Calculated properties

Compound	Theory	Result
Fm-3m Cu(111) on Fm-3m Mg2Si(111)	r2SCAN+rVV10	shortest interatomic distance across the interface 2.55 Å; dipole-induced potential shift at the interface 2.00 eV
AgCd2GaS4(100)/SiC(100) (F-43m) interface	r2SCAN+rVV10	shortest interatomic distance across the interface 1.75 Å
I-42d SiO2(101) on P63mc BeO(11-20)	r2SCAN+rVV10	shortest interatomic distance across the interface 1.51 Å
NiSi2(111)/Si(111) interface	r2SCAN+rVV10	shortest interatomic distance across the interface 2.34 Å
Im-3m Fe(100) on P42/mnm GeO2(100)	r2SCAN+rVV10	shortest interatomic distance across the interface 1.94 Å; dipole-induced potential shift at the interface -1.87 eV
Nb4N5(100)/TaO2(110) interface	r2SCAN+rVV10	shortest interatomic distance across the interface 2.08 Å; contact potential difference (CPD) -0.43 eV
Ti3AlC2(0001)/GaAs(111)B interface	r2SCAN+rVV10	shortest interatomic distance across the interface 2.50 Å; dipole-induced potential shift at the interface -0.437 eV
body-centered cubic W(111)/Ba4Sb2O(001) interface	r2SCAN+rVV10	shortest interatomic distance across the interface 2.89 Å; dipole-induced potential shift at the interface 1.81 eV
NiSi2(110)/CaBr2(110) interface	r2SCAN+rVV10	shortest interatomic distance across the interface 2.66 Å; dipole-induced potential shift at the interface 0.202 eV
tetragonal YSi2(001)/cubic SrZrO3(100) interface	r2SCAN+rVV10	shortest interatomic distance across the interface 2.29 Å; dipole-induced potential shift at the interface 1.90 eV
Mg2GeO4(110)/InP(110) interface	r2SCAN+rVV10	shortest interatomic distance across the interface 2.14 Å; dipole-induced potential shift at the interface 0.512 eV
MoB2(10-14)/K2S(111) interface	r2SCAN+rVV10	shortest interatomic distance across the interface 1.90 Å; dipole-induced potential shift at the interface 3.04 eV
MgAl2O4(100)/tetragonal BaTiO3(100) interface, fit 2	r2SCAN+rVV10	shortest interatomic distance across the interface 1.77 Å
TiAlN2(001) [rock salt (100)]/InF3(01-12) interface	r2SCAN+rVV10	shortest interatomic distance across the interface 1.74 Å; dipole-induced potential shift at the interface -1.50 eV
Pnma PtSi(100) on Ima2 Sr2In2O5(100)	r2SCAN+rVV10	shortest interatomic distance across the interface 1.61 Å; dipole-induced potential shift at the interface 1.51 eV
SrSe(100)/SiO2(001) (I-42d) interface	r2SCAN+rVV10	shortest interatomic distance across the interface 2.24 Å
C2/m CuAl(11-2) on I41/amd HfSiO4(101)	r2SCAN+rVV10	shortest interatomic distance across the interface 1.80 Å; dipole-induced potential shift at the interface 1.86 eV
HfN(100)/Dy2O2Te(103) interface	r2SCAN+rVV10	shortest interatomic distance across the interface 2.10 Å; dipole-induced potential shift at the interface -0.70 eV
Nb(111)/cubic HfO2(111) interface	r2SCAN+rVV10	shortest interatomic distance across the interface 2.06 Å; dipole-induced potential shift at the interface 0.137 eV
HfTe2(0001)/AlAs(110) interface	r2SCAN+rVV10	shortest interatomic distance across the interface 3.54 Å; dipole-induced potential shift at the interface 0.02 eV
Fm-3m Ag(100) on Fm-3m RbH(100), fit 2	r2SCAN+rVV10	shortest interatomic distance across the interface 1.88 Å; dipole-induced potential shift at the interface 3.43 eV
Cu(111)/BAsO4(100) interface	r2SCAN+rVV10	shortest interatomic distance across the interface 1.87 Å; dipole-induced potential shift at the interface -1.14 eV
Pd4Se(100)/InGaP2(100) [zincblende (110)] interface	r2SCAN+rVV10	shortest interatomic distance across the interface 2.28 Å
Fm-3m Ir(100) on I4/mmm Ba2HfS4(101)	r2SCAN+rVV10	shortest interatomic distance across the interface 2.32 Å; dipole-induced potential shift at the interface 2.38 eV
Ag3Sn(001)/BaSiF6(11-20) interface	r2SCAN+rVV10	shortest interatomic distance across the interface 2.55 Å; dipole-induced potential shift at the interface 0.10 eV
P63/mcm Ti5Si3(10-10) on P21/m ZrS3(001)	r2SCAN+rVV10	shortest interatomic distance across the interface 2.34 Å; dipole-induced potential shift at the interface -0.963 eV
P-6m2 TaN(10-10) on P21/c As2Se3(010)	r2SCAN+rVV10	shortest interatomic distance across the interface 2.85 Å; dipole-induced potential shift at the interface 0.43 eV
Nb2Se3(10-1)/Bi2S3(100) interface	r2SCAN+rVV10	shortest interatomic distance across the interface 2.87 Å; dipole-induced potential shift at the interface 0.24 eV
Fe3Al(110)/GdScO3(001) interface	r2SCAN+rVV10	shortest interatomic distance across the interface 1.92 Å; dipole-induced potential shift at the interface 1.76 eV
Nb(110)/CaMg2As2(0001) interface, fit 3	r2SCAN+rVV10	shortest interatomic distance across the interface 2.74 Å; dipole-induced potential shift at the interface 2.11 eV
Mo(110)/Zn3P2(100) interface, fit 2	r2SCAN+rVV10	shortest interatomic distance across the interface 2.44 Å; dipole-induced potential shift at the interface -0.264 eV
LaMg3(111)/MoSe2(0001) interface	r2SCAN+rVV10	shortest interatomic distance across the interface 2.94 Å; dipole-induced potential shift at the interface -2.06 eV